DFT results

1. MgNb2Pt4Zn (space group R-3m, No. 166): PBEsol+DMFT largest lasting moment of a d shell in the paramagnet 0.148 μB, largest instantaneous moment of a d shell 1.730 μB, mass enhancement of the quasiparticles 1.087
2. Co9InSn2 (space group P-3m1): PBEsol+DMFT largest lasting moment of a d shell in the paramagnet 1.771 μB, largest instantaneous moment of a d shell 1.927 μB
3. Co2Te2ClBr (space group Pmm2, No. 25): PBEsol+DMFT largest lasting moment of a d shell in the paramagnet 0.236 μB, largest instantaneous moment of a d shell 1.383 μB
4. Mg2PbMnO6 (space group R3, No. 146), substitutional antimony on the magnesium site (site 1 of 2), 1/8 substitution: PBEsol+DMFT largest lasting moment of a d shell in the paramagnet 3.254 μB, largest instantaneous moment of a d shell 3.442 μB
5. CaMnO2 (space group P4/mmm): PBEsol+DMFT (remark: not the ground state) largest lasting moment of a d shell in the paramagnet 4.457 μB, largest instantaneous moment of a d shell 4.523 μB
6. FeNbO4 (space group Pnc2, No. 30): PBEsol+DMFT (remark: not the ground state) largest lasting moment of a d shell in the paramagnet 4.695 μB, largest instantaneous moment of a d shell 4.725 μB
7. Sr2CoCuP2 (space group P-6m2, No. 187): PBEsol+DMFT largest lasting moment of a d shell in the paramagnet 0.621 μB, largest instantaneous moment of a d shell 1.475 μB, mass enhancement of the quasiparticles 1.702
8. beta-NbPt3: PBEsol+DMFT largest lasting moment of a d shell in the paramagnet 0.079 μB, largest instantaneous moment of a d shell 1.711 μB, mass enhancement of the quasiparticles 1.050
9. ordered Ta1.5Nb0.5W (space group P4/mmm, No. 123): PBEsol+DMFT largest lasting moment of a d shell in the paramagnet 0.131 μB, largest instantaneous moment of a d shell 1.738 μB, mass enhancement of the quasiparticles 1.027
10. VZrPt2S8 (space group P3m1, No. 156), under an applied pressure of 1.5 GPa: PBEsol+DMFT largest lasting moment of a d shell in the paramagnet 1.148 μB, largest instantaneous moment of a d shell 2.007 μB, mass enhancement of the quasiparticles 1.988
11. Fe4Pt3Pd (space group Pmmm, No. 47): PBEsol+DMFT largest lasting moment of a d shell in the paramagnet 2.729 μB, largest instantaneous moment of a d shell 2.905 μB
12. Mn2Co5 (space group R-3m, No. 166): PBEsol+DMFT largest lasting moment of a d shell in the paramagnet 2.714 μB, largest instantaneous moment of a d shell 3.156 μB
13. Ti3Co2Au3 (space group P-62m, No. 189), under an applied pressure of 2 GPa: PBEsol+DMFT largest lasting moment of a d shell in the paramagnet 0.137 μB, largest instantaneous moment of a d shell 1.631 μB, mass enhancement of the quasiparticles 1.219
14. BaCoRhAs2 (space group I-4m2, No. 119): PBEsol+DMFT largest lasting moment of a d shell in the paramagnet 0.353 μB, largest instantaneous moment of a d shell 1.481 μB, mass enhancement of the quasiparticles 1.319
15. W2CoAg (space group Pmm2, No. 25), under an applied pressure of 6 GPa: PBEsol+DMFT largest lasting moment of a d shell in the paramagnet 0.245 μB, largest instantaneous moment of a d shell 1.503 μB, mass enhancement of the quasiparticles 1.202
16. ZnTiO3 (space group P-1, No. 2), biaxially strained by +1% in the (001) plane: PBEsol+DMFT largest lasting moment of a d shell in the paramagnet 0.000 μB, largest instantaneous moment of a d shell 1.192 μB
17. Fe2Co2NiPt3 (space group Fmmm, No. 69): PBEsol+DMFT largest lasting moment of a d shell in the paramagnet 2.637 μB, largest instantaneous moment of a d shell 2.854 μB
18. MnRh5Ni2 (space group I4/mmm, No. 139): PBEsol+DMFT largest lasting moment of a d shell in the paramagnet 3.420 μB, largest instantaneous moment of a d shell 3.644 μB
19. L12 TaCo3, (311) surface plane, 4.3-Å-thick slab: PBEsol+DMFT largest lasting moment of a d shell in the paramagnet 0.666 μB, largest instantaneous moment of a d shell 1.557 μB, mass enhancement of the quasiparticles 1.760
20. CoTeBr (space group C2/m, No. 12): PBEsol+DMFT largest lasting moment of a d shell in the paramagnet 0.052 μB, largest instantaneous moment of a d shell 1.353 μB
21. Ir4Co5, thin (110)-oriented layer, around 11 Å thick, {100} surface in the parent cubic setting, substitutional Rh on the outermost Co sites: PBEsol+DMFT largest lasting moment of a d shell in the paramagnet 0.473 μB, largest instantaneous moment of a d shell 1.556 μB, mass enhancement of the quasiparticles 1.426
22. RuCuO4 (space group P21/c, No. 14): PBEsol+DMFT largest lasting moment of a d shell in the paramagnet 0.474 μB, largest instantaneous moment of a d shell 1.774 μB, mass enhancement of the quasiparticles 1.461
23. Sr2Mn4Si3Ge (space group Amm2, No. 38): PBEsol+DMFT largest lasting moment of a d shell in the paramagnet 2.085 μB, largest instantaneous moment of a d shell 2.701 μB
24. ReFePd (space group P3m1): PBEsol+DMFT (remark: not the ground state) largest lasting moment of a d shell in the paramagnet 0.794 μB, largest instantaneous moment of a d shell 2.040 μB, mass enhancement of the quasiparticles 1.703